BePd₆Er₂ (space group Fm-3m) by r2SCAN => unit cell volume 577.1 Å³, number of atoms in the cell 36
PtSi (space group P6₃/mmc) by LDA => unit cell volume 61.71 Å³, number of atoms in the cell 4
GaSrP (space group P4/nmm) by r2SCAN => unit cell volume 163.4 Å³, number of formula units Z 2
Zn₃CdO₄ (space group R3m) by r2SCAN => unit cell volume (hexagonal axes, 24 atoms) 306.9 Å³, volume per atom 12.79 Å³
Na2LiPO4 (space group I-4) by r2SCAN+rVV10 => unit cell volume 181.4 Å³, number of atoms in the cell 16, volume per atom 11.34 Å³
CuGeAsS (space group I2₁2₁2₁) by r2SCAN => unit cell volume (16 atoms) 321.9 Å³
SbO₅P (space group C2/c) by r2SCAN => unit cell volume (28 atoms) 348.9 Å³
Ta3TiVN5 (space group P3m1) by MACE-MPA-0 (machine-learned potential) => unit cell volume 103.2 Å³, number of formula units Z 1
TaCsO₃ (space group C2/m) by PBE => unit cell volume 732.8 Å³, number of atoms in the cell 40, volume per atom 18.32 Å³
Zr₅Te₂ (space group I4/mmm) by rev-vdW-DF2 => unit cell volume 340.5 Å³, number of formula units Z 2
Co₃CrLa₂P₄ (space group P-4m2) by MACE-MPA-0 (machine-learned potential) => unit cell volume 155.6 Å³, number of atoms in the cell 10, volume per atom 15.56 Å³
K6H2I3Br (space group C2/m) by r2SCAN+rVV10 => unit cell volume (Z = 2) 842.4 Å³
In₆P₅As (space group Cm) by GFN1-xTB (tight binding) => unit cell volume (Z = 2) 643.5 Å³, volume per atom 26.81 Å³
SrAl2Bi2 (space group P63/mmc) by PBEsol => unit cell volume (Z = 2) 315.7 Å³, volume per atom 31.57 Å³
SnTa₃ (space group Pm-3n) by MACE-MPA-0 (machine-learned potential) => unit cell volume (8 atoms) 148.7 Å³
VNb₂O₆ (space group P4₂/mnm) by r2SCAN => unit cell volume (18 atoms) 205.7 Å³
AlCaBa₂ (space group P4mm) by r2SCAN => unit cell volume (Z = 1) 176.9 Å³
Ni₂UB₂C (space group I4/mmm) by PET-OMat-S (machine-learned potential) => unit cell volume (Z = 2) 128.1 Å³, volume per atom 10.68 Å³
Ru₃NaCsAs₃ (space group P4mm) by PBEsol => unit cell volume (16 atoms) 356.6 Å³
TaCuO₃ (space group C2/m) by PBE0 => unit cell volume 564.8 Å³, number of atoms in the cell 40, volume per atom 14.12 Å³
In₇N₄P₃ (space group R3m) by PBEsol => unit cell volume (hexagonal axes) 811.9 Å³, number of atoms in the cell 42
Zr2CO (space group R-3m) by PBE => unit cell volume (hexagonal axes, Z = 3) 152.7 Å³
PdNiGe2 (space group Pmc21) by PBEsol => unit cell volume 115.8 Å³, number of atoms in the cell 8, volume per atom 14.47 Å³
HfO₂ (space group C2/m) by MACE-MPA-0 (machine-learned potential) => unit cell volume 354.8 Å³, number of atoms in the cell 24, volume per atom 14.78 Å³
AlIn₃Sb₄ (space group Pmmm) by PET-MAD-S 1.6 (machine-learned potential) (remark: doubtful: it relaxed to a cell whose proportions differ from the given one's by over 8%) => unit cell volume (8 atoms) 218.6 Å³
Ir₃Hg₅Te₆ (space group Cmcm) by r2SCAN => unit cell volume (Z = 4) 1537 Å³
Pt₃TiCa₂Ge₄ (space group P-4m2) by r2SCAN => unit cell volume (10 atoms) 189.4 Å³
Sn4SSe3 (space group P4/mmm) by PET-OMAD-S (machine-learned potential) => unit cell volume (8 atoms) 205.3 Å³
FeSeO (space group P2₁/c) by PET-OMat-S (machine-learned potential) => unit cell volume 190.5 Å³, number of atoms in the cell 12
skutterudite RhSb₃ by revPBE => unit cell volume (Z = 8) 836.2 Å³, volume per atom 26.13 Å³
TlFe₃Te₃ (space group P6₃/m) by PBEsol => unit cell volume (Z = 2) 303.3 Å³
SnZrSr₂O₆ (space group P2₁/c) by r2SCAN => unit cell volume (Z = 2) 271.6 Å³